DFT results

formula & symmetry & case & functional & remark & result \\
\hline
BiO3Y3 & No. 12 & Cl replacing O, site 4i at 0.06 0 0.19 & HSE06 & - & (0/+) level relative to the valence band maximum 0.30 eV; (0/+) level's depth below the conduction band minimum 0.41 eV; (-/0) level relative to the valence band maximum 0.37 eV; (-/0) level's depth below the conduction band minimum 0.34 eV \\
monoclinic Ga2O3 & - & N replacing O adjacent to Ti replacing Ga & HSE06 & N_O–Ti_Ga(+5) may not be converged; N_O–Ti_Ga(+4) may not be converged; the host may rearrange around N_O–Ti_Ga(+5) & (4+/5+) level relative to the valence band maximum 0.50 eV; (4+/5+) level's depth below the conduction band minimum 3.68 eV \\
GaLaO5Sr2 & No. 69 & N replacing O, site 16m at 0 0.15 0.15 & HSE06 & - & (2+/3+) level relative to the valence band maximum 0.77 eV; (2+/3+) level's depth below the conduction band minimum 4.22 eV \\
Ca3Ge4 & No. 176 & Ga replacing Ge, site 6h at 0.37 0.06 0.25 & DD-RSH-CAM & - & (-/0) level relative to the valence band maximum 0.30 eV; (-/0) level's depth below the conduction band minimum 0.29 eV \\
BeH4O4P2 & No. 92 & vacant O site, site 8b at 0.06 0.71 0.97 & DD-RSH-CAM & - & (0/2+) level relative to the valence band maximum 4.49 eV; (0/2+) level's depth below the conduction band minimum 5.78 eV \\
scheelite-type CrO4Sr & - & Y replacing Sr & r2SCAN with HSE06 band edges & further charges may be stable & (0/+) level relative to the valence band maximum 2.84 eV; (0/+) level's depth below the conduction band minimum 1.01 eV \\
beta-N4Si3 & - & Mg replacing Si adjacent to O replacing N & r2SCAN & the host may rearrange around Mg_Si–O_N(-3) & (3-/-) level relative to the valence band maximum 4.86 eV \\
orthorhombic AgInS2 & - & Ag-on-In antisite defect & r2SCAN with HSE06 band edges & - & (2-/-) level relative to the valence band maximum 1.34 eV; (2-/-) level's depth below the conduction band minimum 0.26 eV \\
F10SrTe2 & No. 15 & Sb replacing Te & r2SCAN+rVV10 with HSE06 band edges & - & (-/+) level relative to the valence band maximum 2.91 eV; (-/+) level's depth below the conduction band minimum 3.65 eV \\
ordered ZnTe0.75Se0.25 & No. 215 & vacant Zn site & HSE06 & - & (2-/-) level relative to the valence band maximum 0.60 eV; (2-/-) level's depth below the conduction band minimum 1.48 eV \\
m-O2Zr & - & Al replacing Zr adjacent to Si replacing Zr & r2SCAN & - & (-/0) level relative to the valence band maximum 0.43 eV \\
Ca2O4Sn & No. 55 & vacant O site, site 4g at 0.23 0.05 0 & r2SCAN with HSE06 band edges & further charges may be stable & (+/2+) level relative to the valence band maximum 2.79 eV; (+/2+) level's depth below the conduction band minimum 1.71 eV; (0/+) level relative to the valence band maximum 3.05 eV; (0/+) level's depth below the conduction band minimum 1.45 eV \\
α-GaGeTe & - & interstitial H & HSE06 & - & (-/+) level relative to the valence band maximum 0.28 eV; (-/+) level's depth below the conduction band minimum 0.61 eV \\
Li3NbO4 & No. 13 & vacant Li site, site 2f at 0.5 0.87 0.25 & r2SCAN with HSE06 band edges & further charges may be stable & (-/0) level relative to the valence band maximum 1.06 eV; (-/0) level's depth below the conduction band minimum 4.41 eV \\
CaO4Y2 & No. 63 & Ca-on-Y antisite defect & r2SCAN with HSE06 band edges & further charges may be stable & (-/0) level relative to the valence band maximum 0.97 eV; (-/0) level's depth below the conduction band minimum 3.75 eV \\
Be2Sn2As3P & C2 & O on P's site & HSE06 & further charges may be stable & (-/+) level relative to the valence band maximum 0.27 eV; (-/+) level's depth below the conduction band minimum 1.09 eV; (2-/-) level relative to the valence band maximum 1.25 eV; (2-/-) level's depth below the conduction band minimum 0.11 eV \\
AgZnPS4 & Pna21 & interstitial S & DD-RSH-CAM & - & (2-/0) level relative to the valence band maximum 3.08 eV; (2-/0) level's depth below the conduction band minimum 0.84 eV \\
OS2Y2 & No. 14 & vacant Y site, site 4e at 0.08 0.14 0.32 & r2SCAN with HSE06 band edges & further charges may be stable & (+/3+) level relative to the valence band maximum 0.47 eV; (+/3+) level's depth below the conduction band minimum 3.11 eV; (2-/+) level relative to the valence band maximum 0.93 eV; (2-/+) level's depth below the conduction band minimum 2.65 eV; (3-/2-) level relative to the valence band maximum 1.09 eV; (3-/2-) level's depth below the conduction band minimum 2.49 eV \\
ordered Hf0.875Zr0.125O2 & No. 1 & N replacing O, site 1a at 0.68 0.43 0.3 & r2SCAN with HSE06 band edges & further charges may be stable & (-/3+) level relative to the valence band maximum 1.59 eV; (-/3+) level's depth below the conduction band minimum 4.31 eV \\
Ag3PS4 & No. 31 & As replacing S, site 4b at 0.22 0.66 0.57 & r2SCAN with HSE06 band edges & further charges may be stable & (-/0) level relative to the valence band maximum 1.12 eV; (-/0) level's depth below the conduction band minimum 1.12 eV \\
Cu2HfTe3 & No. 12 & vacant Te site, site 4i at 0.42 0 0.64 & r2SCAN with HSE06 band edges & - & (0/2+) level relative to the valence band maximum 0.28 eV; (0/2+) level's depth below the conduction band minimum 0.26 eV \\
Mg2(SeO3)F2 & Pnma & interstitial Mg & r2SCAN with HSE06 band edges & further charges may be stable & (+/2+) level relative to the valence band maximum 3.49 eV; (+/2+) level's depth below the conduction band minimum 3.31 eV; (0/+) level relative to the valence band maximum 3.55 eV; (0/+) level's depth below the conduction band minimum 3.26 eV \\
Cu6As4S9 & P1 & interstitial S & r2SCAN with HSE06 band edges & further charges may be stable & (2-/0) level relative to the valence band maximum 0.77 eV; (2-/0) level's depth below the conduction band minimum 0.34 eV \\
BO2SeY & No. 36 & vacant Se site & DD-RSH-CAM & further charges may be stable & (+/2+) level relative to the valence band maximum 2.36 eV; (+/2+) level's depth below the conduction band minimum 1.95 eV; (0/+) level relative to the valence band maximum 3.24 eV; (0/+) level's depth below the conduction band minimum 1.07 eV \\
Er3NdS6 & No. 11 & Er-on-Nd antisite defect & r2SCAN with HSE06 band edges & 4f levels left out & (0/2+) level relative to the valence band maximum 0.03 eV; (0/2+) level's depth below the conduction band minimum 1.77 eV \\
Ra2Se3Sr & No. 164 & interstitial H & DD-RSH-CAM & - & (-/+) level relative to the valence band maximum 2.17 eV; (-/+) level's depth below the conduction band minimum 1.43 eV \\
O5Se2Zn & No. 60 & C replacing O, site 4c at 0 0.43 0.25 & HSE06 & further charges may be stable & (3+/4+) level relative to the valence band maximum 0.88 eV; (3+/4+) level's depth below the conduction band minimum 3.53 eV; (2+/3+) level relative to the valence band maximum 1.05 eV; (2+/3+) level's depth below the conduction band minimum 3.36 eV; (+/2+) level relative to the valence band maximum 1.37 eV; (+/2+) level's depth below the conduction band minimum 3.03 eV \\
In2Se6Zn3 & No. 146 & interstitial H & r2SCAN+rVV10 with HSE06 band edges & - & (-/+) level relative to the valence band maximum 1.53 eV; (-/+) level's depth below the conduction band minimum 0.35 eV \\
wurtzite GaN & No. 186 & B replacing Ga adjacent to Li replacing Ga & HSE06 & - & (-/0) level relative to the valence band maximum 0.70 eV; (-/0) level's depth below the conduction band minimum 2.49 eV; (2-/-) level relative to the valence band maximum 1.40 eV; (2-/-) level's depth below the conduction band minimum 1.80 eV \\
BaNbSbO6 & P-31c & O vacancy & HSE06 & further charges may be stable & (0/2+) level relative to the valence band maximum 2.54 eV; (0/2+) level's depth below the conduction band minimum 1.66 eV \\
AgCd2AlO4 & I-42m & Ag vacancy & DD-RSH-CAM & further charges may be stable & (-/0) level relative to the valence band maximum 1.23 eV; (-/0) level's depth below the conduction band minimum 1.22 eV \\
vacancy-ordered double perovskite Cs2I6Te & - & vacant I site & DD-RSH-CAM & - & (0/+) level relative to the valence band maximum 1.16 eV; (0/+) level's depth below the conduction band minimum 1.10 eV; (-/0) level relative to the valence band maximum 1.80 eV; (-/0) level's depth below the conduction band minimum 0.46 eV \\